LiV2O4 in Fd-3m / r²SCAN+U / unit-cell volume (Z = 8): 558.9 Å³
Zn2Ga2Sn2BiSb5 in C2 / hybrid DFT (HSE06) / unit cell volume: 752.6 Å³ / number of formula units Z: 2 / volume per atom: 31.36 Å³
FeZn₃Ni₃Ge in P4mm / DFT-PBEsol / unit cell volume: 96.44 Å³ / number of atoms in the cell: 8
TbMnO₄ in I4₁/amd / r²SCAN+U / conventional cell volume: 316.6 Å³ / number of atoms in the cell: 24
Y₃Co₂Ga in P4/mmm / HSE03 / unit cell volume: 129.0 Å³ / number of atoms in the cell: 6
CsBi5S8 in C2/m / r²SCAN+rVV10 / volume of the unit cell (Z = 2): 801.9 Å³
Mg₂HgZn₃S₆ in P3m1 / MACE-MPA-0+D3(BJ) (machine-learned potential) / volume of the unit cell (Z = 1): 257.8 Å³
fcc indium metal / DFT-PBEsol / unit cell volume: 102.0 Å³ / number of atoms in the cell: 4 / volume per atom: 25.51 Å³
NaCaHgSb in F-43m / DFT (r2SCAN) / unit cell volume: 433.7 Å³ / number of atoms in the cell: 16
antiperovskite Ca₃TlN / DFT-PBE / volume of the conventional unit cell: 121.2 Å³ / number of formula units Z: 1
In3AlAs4 in Pm / DFT (r2SCAN) / volume of the unit cell: 215.6 Å³ / number of formula units Z: 1 / volume per atom: 26.94 Å³
YbAl₂O₄Cl in P4/mmm / DFT (r2SCAN) / cell volume V (8 atoms): 104.9 Å³
ScAgZnSn in Pmmm / LAK / volume of the unit cell (Z = 1): 81.67 Å³ / volume per atom: 20.42 Å³
BaMgAu₂In₂ in P-3m1 / HSEsol / conventional cell volume: 151.5 Å³ / number of atoms in the cell: 6
lead hafnium oxide in R3c / DFT-PBE / unit cell volume (hexagonal axes, Z = 6): 437.1 Å³
Ga₂NP in Pmc2₁ / DFT-PBEsol / volume of the unit cell: 122.6 Å³ / number of atoms in the cell: 8 / volume per atom: 15.32 Å³
chalcopyrite copper aluminium ditelluride / DFT-PBEsol / unit-cell volume: 434.3 Å³ / number of atoms in the cell: 16 / volume per atom: 27.14 Å³
BaSrPb₂Se₄ in P2/m / hybrid DFT (HSE06) / conventional cell volume: 252.7 Å³ / number of formula units Z: 1
BaSc4Ru2Sb in Cmcm / DFT-PBE / unit-cell volume (Z = 4): 779.2 Å³ / volume per atom: 24.35 Å³
RbGaAsH in P6₃mc / hybrid DFT (HSE06) / unit-cell volume (Z = 2): 185.9 Å³
SrMnGa₂O₆ in P4₂/mmc / r²SCAN+U / cell volume: 245.8 Å³ / number of formula units Z: 2
AgPtO₂ in P2/m / DFT (r2SCAN) / cell volume (8 atoms): 108.6 Å³
Hf₂TaNbRe₂ in C2/m / DFT-PBEsol / conventional cell volume: 216.4 Å³ / number of formula units Z: 2 / volume per atom: 18.04 Å³
Ga2TiO5 in Cmcm / SevenNet-l3i5 (machine-learned potential) / volume of the unit cell (32 atoms): 369.2 Å³